Within r2SCAN meta-GGA, Sn-119 Moessbauer spectrometry of Zn2SnS4 (space group No. 121) is found to have a Sn IS vs. CaSnO3 or SnO2 of 1.36 mm/s, a Mössbauer quadrupole splitting of tin of 0.13 mm/s, an electric field gradient Vzz at Sn of -1.53 ×10²¹ V/m² and an EFG asymmetry parameter η at the Sn site of 0.00.
Sn-119 Moessbauer spectrometry of Cu5Sn2Te7 (space group No. 5) was studied in r2SCAN+rVV10, where its Sn IS vs. CaSnO3 or SnO2 equals 2.15 mm/s, its Mössbauer quadrupole splitting of tin equals -0.59 mm/s, its electric field gradient Vzz at Sn equals 7.09 ×10²¹ V/m² and its EFG asymmetry parameter η at the Sn site equals 0.02.